Q: What does PBE+U give for CuCrNbO4 [C222_1]?
A: The unit cell volume is 895.4 Å³ and the number of formula units Z is 8.